## Ag2Cr3NbS8 (P2/m)
r2SCAN shifted to the HSE06 gap results
real part of the refractive index at 589 nm with the electric field 6° off the a axis: 3.20
refractive index n along [010] at λ = 589 nm: 3.40
index of refraction at 589 nm almost perpendicular to the ab-plane: 3.42

## K3Mn2O8 (R-3m)
DFT (r2SCAN) results
mean combined spin moment of each Mn atom and the polarization it induces: 0.50 μB

## In4IBrCl2 (P2/m)
DFT (r2SCAN) results
r2SCAN gap without SOC: 1.10 eV

## Ca2IrSi2 (C2/m)
DFT (r2SCAN) results
R(450 nm): 44 %
R(550 nm): 43 %
R(633 nm): 43 %
R(650 nm): 43 %

## CdNiC2O6 (R-3), -1% biaxial strain in the (0001) plane
hybrid DFT (HSE06) results
unit cell dimension a: 4.712 Å
c-axis lattice parameter: 15.88 Å
volumetric mass density: 4.749 g/cc
average nearest-neighbor distance: 1.459 Å
minimum first-shell distance around C: 1.278 Å
distance from C to its farthest first-shell neighbor: 1.278 Å

## AmCm3Zr4O14 (R-3m)
DFT (r2SCAN) results
local magnetic moment on Am: -5.40 μB

## NiF3 (Pm-3m)
DFT (r2SCAN) results
atomic volume: 13 Å^3/atom

## Ti2SnO6 (P-31m)
hybrid DFT (HSE06) results
heat of formation: -2.7 eV atom⁻¹

## Eu3TiO6 (Cmc2_1)
DFT (r2SCAN) results
Eu-5d N(E_F) per eV per Eu atom: 0.045
Eu-4f N(E_F) per eV per Eu atom: 3.14
Ti-3d N(E_F) per eV per Ti atom: 0.035
O-2p N(E_F) per eV per O atom: 0.084

## Mg7Sc16CrO32 (P-43m)
DFT (r2SCAN) results
volumetric mass density: 3.60 g/cc
ΔE vs. competing phases: 70 meV/atom
atomization energy per atom: 6.55 eV atom⁻¹

## LaIr2As2 (P4/nmm)
DFT (r2SCAN) results
Drude plasma frequency: 3.35 eV
Fermi-surface rms average of v_F: 4.37 ×10⁵ m/s
λ × ρ_0: 20.6 ×10⁻¹⁶ Ω m²
minimum plasma energy ħω_p: 2.94 eV
max. plasma freq.: 3.54 eV
ρλ product along the best axis: 17.7 ×10⁻¹⁶ Ω m²

## NiPu2HfS5 (Cmc21)
DFT (r2SCAN) results
calculated energy band gap: 0.0 eV

## MgTiO2 (R3m)
hybrid DFT (HSE06) results
heat of formation: -2.6 eV atom⁻¹

## Mn5GeB2(101) slab (I4/mcm), terminated by a half layer of Mn, with Mn and B beneath
DFT (r2SCAN) results
work function φ: 4.0 eV

## LuU4O4S5 (I4/mmm)
hybrid DFT (HSE06) results
calculated energy band gap: 0.0 eV

## ZnIn2TeS3 (P2/m)
r2SCAN+rVV10 results
occupation n_3d per Zn atom: 10
VBM-referenced center of mass of the occupied Zn 3d partial DOS: -6.49 eV
occupation n_5s per In atom: 1.0
VBM-referenced center of mass of the occupied In 5s partial DOS: -6.39 eV
occupation n_5p per In atom: 1.6
occupation n_5s per Te atom: 1.8

## SrSn(PO4)2 (C2/c)
DFT (r2SCAN) results
C44: 57.9 GPa
C55: 38.9 GPa
C66: 49.3 GPa
C15: 15.1 GPa
C25: 7.2 GPa
C35: 6.4 GPa

## Cs2PaNp3O12 (P-1)
DFT (r2SCAN) results
electron effective mass for density of states calculations: 7.3 mₑ
electron effective density of states (Nc) at 300 K: 4.9e+20 per cm³
energy separation to the next conduction band of the same spin: 0.06 eV
separation between the spin-up and spin-down conduction band minima: 0.04 eV
hole effective mass: 18 mₑ
m*_DOS,h: 9.2 mₑ

## Ca2Rh5ZnAs2 (P4/mbm)
DFT (r2SCAN) results
ε_1 at 633 nm: -2.7
Im(ε) at 633 nm: 20

## TiSi2C3 (P6_3mc)
GLLB-SC results
m_e*: 1.35 mₑ

## VO(AsO4) (Cc), (010) facet
DFT (r2SCAN) results
surface energy: 0.8 J/m²

## face-centered cubic Pb
LAK results
shear modulus of a randomly oriented polycrystal: 9.22 GPa
tensile modulus (isotropic): 25.2 GPa
effective isotropic Poisson ratio: 0.368
stiffness matrix element C11: 39.0 GPa
stiffness matrix element C12: 28.4 GPa
stiffness matrix element C13: 28.4 GPa
expt.: shear modulus 5.39 GPa (fcc), Young's modulus 16 GPa, Poisson's ratio 0.44 (fcc, 298 K), C11 49.66 GPa (fcc, single crystal, 296 K, adiabatic), C12 39.2 GPa (single crystal, 293 K, ultrasonic)

## RbAg3Zn4F12 (Im-3)
hybrid DFT (HSE06) results
calculated energy band gap: 3.8 eV

## amorphous As54Te46
r2SCAN+D3 results
remark: a learned potential made the glass
form. energy: 0.111 eV atom⁻¹

## Ca3AsCl3 (Pm-3m), calcium self-interstitial (Ca_i), in the growth that favours it most
r2SCAN+rVV10 with HSE06 band edges results
remark: further charges may be stable
defect formation energy ΔH_D,q (q = +2, E_F = E_V): -3.47 eV

## TiPt7 (I4/mmm), +1% biaxial strain in the (001) plane
DFT-PBEsol results
atomic volume: 15 Å^3/atom

## maricite NaMnPO4
r2SCAN+U results
E_above_hull: 9 meV/atom
volumetric mass density: 3.59 g/cc
expt.: density 3.41 g/cm³ (natrophilite, single crystal)

## LaCoAl4(001) slab (Pmma), La-terminated, with 2 Al beneath
DFT (r2SCAN) results
perpendicular relaxation of the outermost lanthanum atoms away from the slab's central plane: -0.10 Å

## Ti2Ni3As4 (P-3m1)
r2SCAN+rVV10 results
remark: the magnetic order is undecided
net spin moment: 0.0 μ_B/atom

## Ra2Al2O5 (Ima2)
DFT (r2SCAN) results
splitting of the top two valence bands: 0.00 eV

## Cd5Hg2STe6 (Cm), +2.4% biaxial strain in the (001) plane
DFT (r2SCAN) results
energy relative to the unstrained structure: 5.729 meV/atom
⟨σ_∥⟩ (tension positive): 1.176 GPa

## CaCuCrSe3 (P2_1/m)
DFT (r2SCAN) results
modulus of elasticity in shear: 30.5 GPa
Young's modulus (Y): 78.1 GPa
Poisson coefficient: 0.28
volumetric mass density: 5.30 g/cc
hydrostatic bulk modulus: 57.0 GPa
universal elastic anisotropy (A_U): 1.1